First-principles data

CrN (I4/mcm) was studied in DFT (r2SCAN), where its unit cell volume equals 186.2 Å³ and its number of atoms in the cell equals 16.
Within DFT (r2SCAN), K2BaSnI6 (R3) is found to have a unit cell volume (hexagonal axes) of 1474 Å³ and a number of formula units Z of 3.
PbO₂ (Pnma) was studied in DFT (r2SCAN), where its unit cell volume equals 150.4 Å³, its number of atoms in the cell equals 12 and its volume per atom equals 12.53 Å³.
Within r2SCANh, Mo₈In₁₆O₄₇Se (Pm) is found to have a unit cell volume (Z = 1) of 897.1 Å³.
bcc SF6 (Im-3m) was studied in rVV10 (remark: doubtful: two programs disagree under rVV10), where its unit cell volume equals 194.8 Å³ and its number of formula units Z equals 2.
Sn₃Sc₅ (P6₃/mcm) was studied in BLYP, where its unit cell volume equals 391.4 Å³ and its number of atoms in the cell equals 16.
Within DFT (r2SCAN), HfPd3 (Pm-3m) is found to have a unit cell volume of 63.10 Å³ and a number of formula units Z of 1.
Rh₃Y (P6₃/mmc) was studied in DFT (r2SCAN), where its unit cell volume equals 410.4 Å³ and its number of atoms in the cell equals 24.
Al₂BAs₃ (I-4m2) was studied in rSCAN, where its unit cell volume equals 236.4 Å³ and its number of formula units Z equals 2.
Within DFT (r2SCAN), CuPdLa (P-62m) is found to have a unit cell volume (Z = 3) of 187.8 Å³.
Cu₂CN₂ (I4/mmm) was studied in vdW-DF-cx, where its unit cell volume equals 121.4 Å³ and its number of atoms in the cell equals 10.
Within revPBE+D3, SnSiC₂ (P6₃mc) is found to have a unit cell volume (8 atoms) of 105.8 Å³.
Within DFT (PBEsol), VKAg₂F₆ (Fm-3m) is found to have a unit cell volume (Z = 4) of 640.0 Å³ and a volume per atom of 16.00 Å³.
TiF₂ (Fm-3m) was studied in DFT (r2SCAN), where its unit cell volume (Z = 4) equals 136.1 Å³.
Within DFT (PBE), CuYOTe (P4/nmm) is found to have a unit cell volume (8 atoms) of 151.2 Å³.
hcp Mg (P6₃/mmc) was studied in MEAM (force field), where its unit cell volume equals 46.35 Å³ and its number of atoms in the cell equals 2.
La₅Ge₃ (P6₃/mcm) was studied in vdW-DF2, where its unit cell volume equals 528.6 Å³, its number of atoms in the cell equals 16 and its volume per atom equals 33.04 Å³.
Mg3Rh8Tl4Sn3 (I4/mmm) was studied in DFT (r2SCAN), where its unit cell volume (36 atoms) equals 634.3 Å³ and its volume per atom equals 17.62 Å³.
Within DFT (r2SCAN), Bi2Se3 (R-3m) is found to have a unit cell volume (hexagonal axes) of 414.5 Å³ and a number of atoms in the cell of 15.
Within PBE+D3, AlIn₃O₆ (R3) is found to have a unit cell volume (hexagonal axes) of 357.4 Å³ and a number of atoms in the cell of 30.
AlGa₂As₃ (P6₃mc) was studied in AM05, where its unit cell volume (Z = 2) equals 274.4 Å³.
Within r2SCAN+rVV10, CsBe6Si9P15 (Cm) is found to have a unit cell volume (124 atoms) of 2252 Å³.
Within PET-OMat-S (machine-learned potential), CoFeB₂ (P2₁/c) is found to have a unit cell volume of 125.3 Å³ and a number of atoms in the cell of 16.
Within DFT (PBE), AlTlPAs (R3m) is found to have a unit cell volume (hexagonal axes) of 622.5 Å³ and a number of atoms in the cell of 24.